Simulation summary

r2SCAN+U predicts that orthorhombic BiCrO3 has a weak magnetisation μ0M of 11.6 mT.